According to rVV10, C2H3P5O2 (space group P212121) has a volume of the unit cell of 751.1 Å³, a number of atoms in the cell of 48 and a volume per atom of 15.65 Å³.
At the r2SCAN+D3(BJ) level, La2InSi2 (space group Immm) shows a unit cell volume of 248.8 Å³, a number of atoms in the cell of 10 and a volume per atom of 24.88 Å³.
According to DFT-r2SCAN, RbCo2Ni2As2 (space group R-3m) has a unit cell volume (hexagonal axes, Z = 3) of 369.4 Å³.
At the r2SCAN+D3(BJ) level, V2ReS6 (space group Cm) shows a cell volume (Z = 2) of 303.1 Å³.